Computed values

TaFe2 (P63/mmc)
functional: DFT (r2SCAN)
highest phonon frequency: 393 cm-1
mean phonon frequency: 195 cm-1
Debye temperature of the mean phonon frequency: 375 K
widest phonon gap: 0 cm-1
zero point energy: 36.3 meV/atom
isochoric specific heat at 298 K: 0.235 J/(g K)

ordered PbS$_{0.5}$Se$_{0.5}$, freestanding sheet, both in-plane lattice constants changed by -0.8%
functional: HSEsol
remark: doubtful
ionization energy: 4.55 eV

Ba11Bi9O30 (P-1)
functional: DFT (r2SCAN)
volume: 16.8 Å³ per atom

4H-SiC, F–N complex (FC–NC)
functional: DFT (r2SCAN)
transition level above valence band (+2/0): 1.79 eV
transition level above valence band (0/-1): 2.53 eV

Cd$_{4}$TeSe$_{2}$S (I-42m), substitutional Eu impurity at the Cd site (EuCd), at the chemical potential limit most favorable to the defect
functional: r2SCAN+rVV10 with HSE06 band edges
formation energy with Fermi level at valence band top (charge +1): 1.01 eV
formation energy with Fermi level at valence band top (charge 0): 1.28 eV

Hf$_{2}$Ni$_{7}$ (C2/m)
functional: DFT (r2SCAN)
width of hyperbolic range: 0.00 eV
mean interband ε2 from 800 to 2500 nm: 51

NiAl (P2$_{1}$3)
functional: DFT (PBEsol)
bulk modulus: 167 GPa
experiment: NiAl (Pm-3m): bulk modulus = 166 GPa

Ba$_{2}$IrSi (P-3m1)
functional: DFT (r2SCAN)
formation energy: -0.57 eV per atom

Sr2YMn2GaO7 (Ima2)
functional: r2SCAN+U
electrons per atom (filled shells, Ga 4p): 0.8
band centre from the valence band top (filled shells, Ga 4p): -5.53 eV
electrons per atom (filled shells, O 2p): 5.2
band centre from the valence band top (filled shells, O 2p): -4.04 eV

Sr$_{2}$ZnAsP (Cmc2$_{1}$)
functional: r2SCAN+rVV10 and r2SCAN
largest shear thickness coupling k2: 16.7 %
largest clamped film e31f: 1.29 C/m²
largest harvesting figure: 10.2 GPa

pyrochlore Hg$_{2}$Sb$_{2}$O$_{7}$
functional: DFT (r2SCAN)
electron effective mass: 0.18 electron masses

Pd5Ni (C2/m)
functional: PET-OMat-S (machine-learned potential)
volume: 14.7 Å³ per atom

NbCr4Ga (F-43m)
functional: AM05
density of states within about 0.4 eV of the Fermi level: 0.632 states/eV per atom

Mg$_{2}$HgZnTe$_{2}$S$_{2}$ (Fmm2)
functional: DFT (r2SCAN)
mean electronic relative permittivity: 6.290
long-wavelength refractive index (mean over directions): 2.508

Pd2CuZn (P4/mmm)
functional: DFT (r2SCAN)
volume: 13.5 Å³ per atom

Pb$_{5}$SnSe$_{6}$ (C2/m)
functional: hybrid DFT (HSE06)
theoretical smallest direct gap: 0.562 eV